Computed values

MS0 run on Ca5Bi2O2 (P4/mmm, #123) finished: unit cell volume = 220.5 Å³, number of formula units Z = 1
DFT-r2SCAN run on Y2Rh5Zn2 (R-3m, #166) finished: conventional cell volume (hexagonal axes) = 911.0 Å³, number of atoms in the cell = 54
DFT-r2SCAN run on tetragonal tungsten bronze Ba3Nb5O15 finished: volume of the conventional unit cell = 637.1 Å³, number of formula units Z = 2, volume per atom = 13.85 Å³
DFT-r2SCAN run on W10Ge10Si9 (P-4, #81) finished: unit cell volume = 442.5 Å³, number of atoms in the cell = 29